{"formula": "tungsten sulfoselenide (WSeS)", "sg": "P-3m1", "case": "W vacancy, growth conditions giving the lowest defect formation energy", "xc": "r2SCAN+rVV10 with HSE06 band edges", "formation energy in the +2 charge state with the Fermi level at the valence band maximum [eV]": 4.89, "formation energy in the +1 charge state with the Fermi level at the valence band maximum [eV]": 4.09, "formation energy in the 0 charge state with the Fermi level at the valence band maximum [eV]": 4.02, "formation energy in the -1 charge state with the Fermi level at the valence band maximum [eV]": 4.46, "formation energy in the -2 charge state with the Fermi level at the valence band maximum [eV]": 5.41, "formation energy in the -3 charge state with the Fermi level at the valence band maximum [eV]": 6.79}
{"formula": "V6ReOs", "sg": "P4/mmm", "xc": "r2SCAN", "ω_p [eV]": 6.25, "rms electron group velocity at E_F [×10⁵ m/s]": 5.77, "interconnect figure of merit ρλ [×10⁻¹⁶ Ω m²]": 7.84, "smallest principal plasma frequency [eV]": 6.16, "plasma frequency along the direction where it is highest [eV]": 6.44, "resistivity–mean free path product along the best axis [×10⁻¹⁶ Ω m²]": 7.61}